Simulation summary

According to HSE06+D3, silicon diselenide (space group P$\bar{4}$m2) has a cell volume V of 70.53 Å³ and a number of atoms in the cell of 3.
According to r2SCAN, alpha-quartz-type boron arsenate has a cell volume of 186.3 Å³, a number of formula units Z of 3 and a volume per atom of 10.35 Å³.
According to SG4, ZrTa$_{2}$C (space group Cmmm) has a cell volume V of 127.5 Å³ and a number of atoms in the cell of 8.
At the PBEsol level, Na2Cu2TeO6 (space group C2/m) shows a volume of the unit cell of 272.9 Å³ and a number of atoms in the cell of 22.
At the r2SCAN level, TiIr$_{2}$Zn (space group Fm$\bar{3}$m) shows a unit-cell volume (Z = 4) of 224.8 Å³.
At the r²SCAN+rVV10 level, Cs$_{2}$Y$_{2}$PaS$_{6}$ (space group C2/m) shows a unit cell volume of 690.4 Å³ and a number of atoms in the cell of 22.
At the r²SCAN+rVV10 level, Cs$_{8}$Au$_{8}$CrI$_{15}$Br$_{8}$ (space group P1) shows a cell volume of 1527 Å³, a number of formula units Z of 1 and a volume per atom of 38.18 Å³.
According to revTPSS, Ta (space group Im-3m) has a conventional cell volume of 35.34 Å³ and a number of atoms in the cell of 2.
At the r2SCAN level, Zr$_{5}$Ga$_{2}$Si$_{2}$ (space group Cmce) shows a cell volume V (Z = 4) of 696.6 Å³ and a volume per atom of 19.35 Å³.
At the r²SCAN+U level, manganese metavanadate (space group C2/c) shows a unit-cell volume (Z = 4) of 505.1 Å³.
According to PBEsol, ZnIn$_{4}$P$_{4}$S (space group R3m) has a unit cell volume (hexagonal axes, 30 atoms) of 729.5 Å³.
At the PET-OMAD-S (machine-learned potential) level, InAl$_{2}$N$_{3}$ (space group Cmc2$_{1}$) shows a conventional cell volume (Z = 4) of 285.6 Å³.
According to PBEsol, SnGe$_{7}$S$_{2}$Se$_{4}$Te$_{2}$ (space group I4mm) has a cell volume of 736.6 Å³ and a number of formula units Z of 2.
According to r²SCAN+D3(BJ)-ATM, Zn$_{3}$CdS$_{4}$ (space group P$\bar{4}$3m) has a unit cell volume of 165.6 Å³ and a number of formula units Z of 1.
At the r2SCAN level, Ti$_{5}$Mo$_{4}$Pd (space group P4/mmm) shows a unit cell volume of 156.7 Å³, a number of atoms in the cell of 10 and a volume per atom of 15.67 Å³.
At the PET-OMat-S (machine-learned potential) level, CoNi$_{3}$Si$_{4}$ (space group R3) shows a cell volume (hexagonal axes, 24 atoms) of 270.0 Å³.
At the PET-OMAD-S (machine-learned potential) level, ZrPtIn (space group F$\bar{4}$3m) shows a unit-cell volume of 257.8 Å³ and a number of atoms in the cell of 12.
According to r²SCAN+rVV10, SrAl2Te4 (space group Fddd) has a volume of the unit cell (224 atoms) of 7461 Å³.
According to r2SCAN, Y8Ge5Se (space group I-4) has a unit cell volume (28 atoms) of 686.0 Å³.
According to PBEsol, RuRh$_{2}$In$_{3}$ (space group I4/mmm) has a volume of the unit cell of 388.2 Å³ and a number of atoms in the cell of 24.
At the HSE12s level, CaMg (space group Pm$\bar{3}$m) shows a conventional cell volume of 63.97 Å³ and a number of formula units Z of 1.
At the PET-OMat-S (machine-learned potential) level, Ti$_{2}$NbMoO$_{8}$ (space group Pm) shows a unit-cell volume of 140.4 Å³ and a number of formula units Z of 1.
According to LDA, Ca$_{4}$SeTe$_{3}$ (space group Cmmm) has a unit cell volume (16 atoms) of 455.8 Å³.
At the r2SCAN level, AlF3 (space group P-62c) shows a cell volume (Z = 4) of 184.6 Å³.
At the PBEsol level, Sb4SiS8 (space group F-43m) shows a unit-cell volume (52 atoms) of 1308 Å³.
According to r²SCAN+D4, Ge$_{3}$As$_{2}$Te$_{3}$ (space group R3m) has a unit cell volume (hexagonal axes, 24 atoms) of 637.7 Å³.
At the PBEsol level, ScGaAl$_{2}$N$_{4}$ (space group Cmmm) shows a unit cell volume of 150.1 Å³ and a number of formula units Z of 2.
According to r2SCAN, CePuRh$_{2}$P$_{2}$ (space group P$\bar{3}$m1) has a volume of the unit cell of 112.3 Å³ and a number of formula units Z of 1.
According to PBE+D3(BJ), alpha-beryllium chloride (space group Ibam) has a cell volume V of 262.8 Å³, a number of atoms in the cell of 12 and a volume per atom of 21.90 Å³.
At the LDA level, Mg$_{2}$YRu$_{2}$ (space group I4/mmm) (remark: doubtful) shows a unit cell volume of 188.3 Å³, a number of formula units Z of 2 and a volume per atom of 18.83 Å³.
At the r²SCAN0 level, calcium peroxide (space group I4/mmm) shows a cell volume V (6 atoms) of 70.62 Å³.
According to r²SCAN+SOC, Ag4Sc (space group I4/m) has a cell volume V of 177.2 Å³, a number of formula units Z of 2 and a volume per atom of 17.71 Å³.